Computed values

double perovskite Ba2YSbO6 (space group Fm-3m, no. 225), Ba(Y)
functional: r2SCAN with HSE06 band edges
remark: further charges may be stable
transition level below conduction band (+1/-1): 5.24 eV

black phosphorus (space group Cmce, no. 64), Cu(i)
functional: DFT-HSE06
remark: further charges may be stable
transition level below conduction band (+1/0): 0.02 eV

BiGaTeO6 (space group P312), Cr on Ga's site
functional: DD-RSH-CAM
transition level below conduction band (+1/0): 4.10 eV
transition level above valence band (0/-2): 3.77 eV
transition level below conduction band (0/-2): 0.66 eV

takedaite (calcium orthoborate), B(i)
functional: DFT-HSE06
remark: further charges may be stable
transition level below conduction band (+3/+1): 4.36 eV
transition level below conduction band (+1/0): 1.75 eV
transition level below conduction band (0/-1): 1.53 eV

Mg2ZnO3 (space group Cmc21, no. 36), O(i)
functional: r2SCAN with HSE06 band edges
remark: further charges may be stable
transition level below conduction band (+1/0): 3.64 eV

Ca6GaN5 (space group P63/mcm, no. 193), Fe(Ga)
functional: r2SCAN with HSE06 band edges
remark: further charges may be stable
transition level below conduction band (+2/+1): 1.53 eV

Ba2MgMoO6 (space group Fm-3m, no. 225), V(Mg)
functional: DFT-HSE06
transition level below conduction band (+4/+3): 2.44 eV

CdGaAsS (space group R3m, no. 160), Si(Ga)
functional: r2SCAN with HSE06 band edges
transition level below conduction band (+1/0): 0.01 eV

La2MoO6 (space group I41/acd, no. 142), N(O), 32g site at (0.17, 0.08, 0.84)
functional: r2SCAN with HSE06 band edges
remark: further charges may be stable
transition level below conduction band (+3/+2): 3.44 eV
transition level above valence band (+2/+1): 0.74 eV
transition level below conduction band (+2/+1): 3.26 eV
transition level above valence band (+1/-1): 1.60 eV
transition level below conduction band (+1/-1): 2.40 eV